Q: What does r²SCAN+rVV10 give for InTeCl (indium telluride chloride) in P21/c, monoclinic?
A: The B/G is 1.66, the longitudinal sound velocity is 2.57 km/s, the shear wave velocity is 1.48 km/s, the Debye sound velocity vD is 1.65 km/s, the Debye temperature TD is 156 K and the κ_min is 0.31 W/(m·K).

Q: What does hybrid DFT (HSE06) give for TiCu2 in Cmcm, orthorhombic?
A: The DOS within ~0.4 eV of EF is 0.312 states/eV per atom.

Q: What does DFT (r2SCAN) give for Y5RhZn4 in P4/mmm?
A: The hyperbolic bandwidth is 0.00 eV and the average imaginary part of the interband relative permittivity (800–2500 nm) is 19.

Task: estimate the r²SCAN+U result for Ni3Ti3Te2O16 in Cm, monoclinic.
Answer: K0 121 GPa

Q: What does r²SCAN+rVV10 shifted to the HSE06 gap give for C14H8ClCrHgNO3 in P21, monoclinic?
A: The lowest photon energy with direct absorption coefficient α_dir ≥ 1 μm⁻¹ is 3.32 eV, the calculated energy difference ΔE (absorption onset minus band gap) is 0.04 eV, the lowest photon energy with direct absorption coefficient α_dir ≥ 10 μm⁻¹ is 3.37 eV, the absorption coefficient at 589 nm from direct transitions is 0.00 per μm and the ideal solar cell efficiency η (thickness L = 0.5 μm, direct absorption) is 1.9 %.

Task: estimate the r²SCAN with HSE06 band edges result for F on S's site in spinel Y2MgS4 in Fd-3m (in the growth that favours it most) (remark: further charges may be stable).
Answer: E_f(q = +1, EF = E_VBM) -1.63 eV and E_f(q = 0, EF = E_VBM) 1.10 eV

Q: What does DFT (r2SCAN) give for Fe4GaAl3 in Pmmm, orthorhombic?
A: The K0 is 141 GPa.

Q: What does r²SCAN with spin–orbit coupling give for NiMn2Te6 in P-31m, trigonal?
A: The orbital magnetic moment of manganese with spins along c is 0.054 μ_B.

Task: estimate the hybrid DFT (HSE06) result for Ba2TmCu4O8 in Cmmm, orthorhombic (remark: 4f moments left out).
Answer: maximum absolute local magnetic moment on Cu (atomic-sphere integration) 0.68 μ_B

Q: What does hybrid DFT (HSE06) give for Sb incorporated on the Ga site (Sb_Ga) in a-O0.6Ga0.4 (remark: this method failed its lab check; a learned potential made the glass)?
A: The σ of ε(+2/+1) − E_VBM over sites is 0.28 eV, the σ of ε(+1/0) − E_VBM over sites is 0.19 eV and the σ of ε(+2/0) − E_VBM over sites is 0.09 eV.

Q: What does r²SCAN+rVV10 give for a-Ge0.12Sb0.48Te0.4 (remark: a learned potential made the glass)?
A: The constant-volume specific heat (harmonic approximation, 100 K) is 0.174 J g⁻¹ K⁻¹, the constant-volume specific heat (harmonic approximation, 150 K) is 0.192 J g⁻¹ K⁻¹, the constant-volume specific heat (harmonic approximation, 200 K) is 0.200 J g⁻¹ K⁻¹, the constant-volume specific heat (harmonic approximation, 250 K) is 0.204 J g⁻¹ K⁻¹, the constant-volume specific heat (harmonic approximation, 300 K) is 0.206 J g⁻¹ K⁻¹ and the constant-volume specific heat (harmonic approximation, 400 K) is 0.208 J g⁻¹ K⁻¹.

Q: What does r²SCAN+rVV10 give for Ca2GeSe3 in P-3m1, trigonal?
A: The formation energy is -1.56 eV/atom.

Task: estimate the DFT (r2SCAN) result for MnSb2S4 in Pnma.
Answer: number of 3d electrons per manganese atom in filled states 5.3, occupied Mn 3d band centre relative to the VBM -2.82 eV, number of 5s electrons per antimony atom in filled states 1.8, occupied Sb 5s band centre relative to the VBM -8.72 eV, number of 5p electrons per antimony atom in filled states 2.4 and number of 3p electrons per sulfur atom in filled states 4.7

Q: What does hybrid DFT (HSE06) give for CoBrF in C2/m?
A: The maximum absolute local magnetic moment on Co (atomic-sphere integration) is 2.60 μ_B.

Q: What does DFT (r2SCAN) give for CaBe2N2 in I4/mcm?
A: The constant-volume specific heat capacity at 298 K is 0.879 J g⁻¹ K⁻¹.

Task: estimate the hybrid DFT (HSE06) result for Li5NbO5(010) surface in C2/m, monoclinic (terminated by Li5NbO5 over Li5NbO5, from the bulk band edges).
Answer: surface ionization energy 6.49 eV

Task: estimate the r²SCAN+rVV10 with HSE06 band edges result for Sn incorporated on the Bi sublattice (Sn_Bi) in kawazulite (Bi2Te2Se) (at the chemical potential limit most favorable to the defect).
Answer: formation energy ΔEf with the Fermi level at the center of the bandgap 0.22 eV

Task: estimate the DFT (r2SCAN) result for CaCuO2 in Cmcm, orthorhombic (600 K).
Answer: median speed of heat-carrying phonons along the highest-κ direction 3.6 km/s and median relaxation time of heat-carrying phonons along the highest-κ direction 1.7 ps

Q: What does r²SCAN+U give for Na2Li2NpO4 in C2/m, monoclinic?
A: The E_above_hull is 35 meV/atom and the ρ_calc is 4.99 g cm⁻³.

Task: estimate the Boltzmann equation in r²SCAN+rVV10, with Te's mass set to 32.1 result for Si2TeS3 in C2, monoclinic (temperature: 300, mass of: Te, mass: 32.1).
Answer: coherence fraction κC/(κP + κC) at 300 K from r2SCAN BTE calculations with one element's mass modified 0.60 %, 4-phonon to total scattering rate ratio τ_4ph⁻¹/τ_tot⁻¹ for heat-carrying modes with one element's mass rescaled (phonon BTE, r2SCAN, 300 K) 8.8 %, mean free path above which phonons carry half of the heat at 300 K (Boltzmann transport equation, r²SCAN, altered mass for one element) 43.2 nm, r2SCAN phonon thermal conductivity in the a direction at 300 K from Boltzmann transport theory with one element's mass artificially altered 8.81 W/(m·K), b-axis lattice thermal conductivity at 300 K (BTE, r2SCAN) with the atomic mass of one element changed 9.47 W/(m·K) and κph ∥ c (300 K, phonon BTE, DFT-r2SCAN, modified mass for one element) 12.34 W/(m·K)

Q: What does hybrid DFT (HSE06) give for ThSiSe in I4/mmm?
A: The min. optical phonon freq. at Γ (imag. as negative) is -243.5 cm⁻¹.

Q: What does PBEsol+DMFT give for ZrRhAs in F-43m?
A: The max. long-lived d moment (PM state) is 0.013 μ_B and the largest instantaneous d-shell magnetic moment is 1.192 μ_B.

Task: estimate the r²SCAN+U result for AlVMoO4 in Imma.
Answer: volume per atom 10.8 A^3/atom

Q: What does r²SCAN+rVV10 give for P21/c La2SiO5 (100) on a R-3m RbTbSe2 (10-14) substrate?
A: The interface separation energy is 0.781 J/m², the shortest film–substrate distance is 2.16 Å and the potential step due to the interface dipole is -0.550 eV.

Q: What does r²SCAN+U+rVV10 give for KCrVCl6 in P-31c, trigonal?
A: The K0 is 24 GPa.

Task: estimate the r²SCAN shifted to the HSE06 gap result for LaSnF7 in P21, monoclinic.
Answer: refractive index extrapolated to infinite wavelength 1.45, ion-clamped dielectric constant 2.10, refractive index at 589 nm 1.46, zero-frequency electronic birefringence Δn(0) 0.014, Δn(589 nm) 0.015 and Abbe number Vd 82

Q: What does DFT (r2SCAN) give for Y2Co2NiB6 in Cmmm, orthorhombic?
A: The stiffness coefficient c44 is 156 GPa, the stiffness coefficient c55 is 182 GPa and the stiffness coefficient c66 is 148 GPa.

Q: What does r²SCAN+rVV10 give for Ba5Sb2OSe in P4/mmm?
A: The modulus of rigidity is 22.3 GPa, the E is 56.1 GPa, the Poisson ratio is 0.26, the ρ_calc is 5.15 g cm⁻³, the inverse volume compressibility is 38.3 GPa and the AU is 0.17.

Task: estimate the DD-RSH-CAM result for YInF4 in C2/c, monoclinic (with the lattice vectors of ScInF4).
Answer: calculated energy band gap 4.02 eV

Task: estimate the WC result for Ti2VCu in P42/mmc.
Answer: DOS within ~0.4 eV of EF 1.089 states/eV per atom

Task: estimate the r²SCAN+rVV10 with HSE06 band edges result for interstitial Sn (Sn_i) in SnPO3F (tin(II) monofluorophosphate) in P21/c, monoclinic.
Answer: 0–0 transition energy for hole capture starting from charge state -1 2.95 eV, E_rel (h⁺ capture at q = -1) 0.76 eV, average phonon energy ⟨ħω⟩ for hole trapping at a defect of charge -1 56 meV, classical hole capture barrier from the configuration coordinate diagram (initial charge -1) 1.59 eV, free-to-bound emission peak (radiative hole capture, initial q = -1) 2.19 eV and emission FWHM at 300 K for hole capture in charge state -1 0.54 eV

Task: estimate the r²SCAN+rVV10 with HSE06 band edges result for a missing Pr atom (V_Pr) in PrErH2Cl4 in P-6m2, hexagonal (at the chemical potentials of the host's decomposition phases) (remark: further charges may be stable).
Answer: E_f(q = +1, EF = E_VBM) 3.06 eV, E_f(q = 0, EF = E_VBM) 6.02 eV, E_f(q = -1, EF = E_VBM) 7.46 eV, E_f(q = -2, EF = E_VBM) 12.80 eV and E_f(q = -3, EF = E_VBM) 16.70 eV